- LiCa₄InAs₄ (space group P2₁): r2SCAN net moment 0.00 μB/formula unit
- Pd₃Sb (space group Fm-3m): r2SCAN net moment per formula unit 0.00 μB
- U₂AsN₂ (space group P-3m1): PBEsol magnetic moment 2.74 μB per formula unit
- Si4Sb (space group R-3m): r2SCAN+rVV10 total spin moment 0.00 μB per formula unit
- PdSeIBr (space group P-1): r2SCAN+rVV10 total spin moment 0.00 μB per formula unit
- CrPd15Sb4 (space group P4/mmm): r2SCAN total magnetic moment 0.00 μB per formula unit
- Ac2CuRuO6 (space group I4/m): r2SCAN net moment 3.0 μB/formula unit
- Ta₂VSnSe₈ (space group P3m1): optB88-vdW (remark: another spin order may be lower) total magnetic moment 1.12 μB per formula unit